{"compound": "CoV₈", "space_group": "#139", "method": "PBEsol+DMFT", "γ [mJ/(mol K²)]": 34.587}
{"compound": "KNdTe4", "space_group": "P4/nbm", "method": "r²SCAN+rVV10", "molar heat capacity at constant volume at 50 K [J/(mol K)]": 82.8, "molar heat capacity at constant volume at 100 K [J/(mol K)]": 124.8, "molar heat capacity at constant volume at 200 K [J/(mol K)]": 142.8, "molar heat capacity at constant volume at 298 K [J/(mol K)]": 146.4, "molar heat capacity at constant volume at 600 K [J/(mol K)]": 148.8, "molar heat capacity at constant volume at 1000 K [J/(mol K)]": 149.4}
{"compound": "Ti₂FeTe₄", "space_group": "#12", "system": "with the lattice vectors of FeCr₂Te₄", "method": "PBEsol+DMFT", "γ [mJ/(mol K²)]": 27.076}
{"compound": "Cu₂Y", "space_group": "#74", "method": "DFT (r2SCAN)", "S_vib at 50 K [J/(mol K)]": 13.8, "S_vib at 100 K [J/(mol K)]": 43.2, "S_vib at 200 K [J/(mol K)]": 87.0, "S_vib at 298 K [J/(mol K)]": 115.2, "S_vib at 600 K [J/(mol K)]": 166.5, "S_vib at 1000 K [J/(mol K)]": 204.6}